Task: estimate the r2SCAN+U+rVV10 result for NaCu2ZrCl8 [P-1].
Answer: formation enthalpy -1.50 eV per atom

Task: estimate the r²SCAN result for Sc3Hf2Sn3 [Cmcm].
Answer: formation enthalpy -0.60 eV per atom

Task: estimate the r²SCAN result for Sr2PtNi3 [R-3m].
Answer: formation enthalpy -0.22 eV per atom

Q: What does WC give for PbPdSe2O6 [C2/c] (remark: doubtful: it includes the strain energy of another functional's geometry)?
A: The formation enthalpy is -0.85 eV per atom.

Q: What does GGA-PBEsol give for YFeSi [P4/nmm]?
A: The formation enthalpy is -0.70 eV per atom.

Q: What does r²SCAN give for YPd4P2 [Cmmm]?
A: The formation enthalpy is -0.88 eV per atom.

Q: What does r2SCAN+rVV10 give for Rb5AuH4 [C2/m]?
A: The formation enthalpy is -0.23 eV per atom.

Task: estimate the r²SCAN result for Sc3Rh2Ga4 [C2/m].
Answer: formation enthalpy -0.84 eV per atom

Q: What does r2SCAN+U give for CaMnSiO4 [Cmcm]?
A: The formation enthalpy is -2.94 eV per atom.

Q: What does N12 give for PtCu2Ni4 [P-1] (remark: doubtful: it includes the strain energy of another functional's geometry)?
A: The formation enthalpy is -0.03 eV per atom.

Task: estimate the RPA@r2SCAN result for LiTiRuAs [F-43m].
Answer: formation enthalpy -0.62 eV per atom

Q: What does r2SCAN+rVV10 give for C10H24BrN2NaO5 [C2]?
A: The formation enthalpy is -0.47 eV per atom.

Q: What does r²SCAN give for Ni4IrPd3 [I4/mmm]?
A: The formation enthalpy is 0.06 eV per atom.

Q: What does GGA-PBEsol give for MoZn3 [Pm-3m]?
A: The formation enthalpy is -0.06 eV per atom.

Q: What does r²SCAN give for paraelectric PbBi2Nb2O9?
A: The formation enthalpy is -2.13 eV per atom.

Task: estimate the MACE-MPA-0 (machine-learned potential) result for Zr6Ti4CuAg [I4/mmm].
Answer: formation enthalpy 0.00 eV per atom

Task: estimate the MS1 result for CoCu3C6N6 [P-31m] (remark: doubtful: it includes the strain energy of another functional's geometry).
Answer: formation enthalpy 0.32 eV per atom

Task: estimate the SevenNet-0+D3(BJ) (machine-learned potential) result for La2YCu3O6 [C2/m].
Answer: formation enthalpy -2.35 eV per atom

Q: What does r²SCAN give for Sr2LaNpO6 [P21/c]?
A: The formation enthalpy is -3.39 eV per atom.

Q: What does r²SCAN give for Lu3Ru [Pnma]?
A: The formation enthalpy is -0.36 eV per atom.

Q: What does GGA-PBEsol give for Pb5S4Se [C2/m]?
A: The formation enthalpy is -0.56 eV per atom.

Task: estimate the HSE result for Ca2TiGeO6 [I4/m].
Answer: formation enthalpy -2.84 eV per atom

Task: estimate the r2SCAN+U result for KLiNpBr5 [C2/c].
Answer: formation enthalpy -1.90 eV per atom

Q: What does r2SCAN+rVV10 give for SbOF2 [C2/c]?
A: The formation enthalpy is -1.90 eV per atom.